DFT results

Sr2HgSn (Fm-3m) (temperature: 600, bands: hse06, carriers: electrons, doping: 19) was studied in AMSET without the carriers' screening of phonons (r2SCAN's bands fitted to HSE06's, with spin-orbit coupling), where its μ_n at 600 K from AMSET equals 689 cm²/(V s), its μ_e (AMSET, 600 K, second-best axis) equals 689 cm²/(V s), its POP share of the total electron scattering rate at 600 K (pure crystal) equals 89 %, its inverse electron lifetime due to polar phonons in the impurity-free crystal at 600 K equals 17.2 per ps, its electron mobility at n = 10¹⁹ cm⁻³ and 600 K (AMSET) equals 609 cm²/(V s) and its AMSET n-type conductivity at 600 K for n = 10¹⁹ cm⁻³ equals 2386 S/cm.

Within AMSET without the carriers' screening of phonons (r2SCAN's bands fitted to HSE06's, with spin-orbit coupling), Sc3InS6 (I41/amd) (temperature: 600, bands: hse06, carriers: electrons, doping: 19) is found to have a μ_n at 600 K from AMSET of 25 cm²/(V s), a μ_e (AMSET, 600 K, second-best axis) of 27 cm²/(V s), a POP share of the total electron scattering rate at 600 K (pure crystal) of 100 %, an inverse electron lifetime due to polar phonons in the impurity-free crystal at 600 K of 165.0 per ps, an electron mobility at n = 10¹⁹ cm⁻³ and 600 K (AMSET) of 21 cm²/(V s) and an AMSET n-type conductivity at 600 K for n = 10¹⁹ cm⁻³ of 33 S/cm.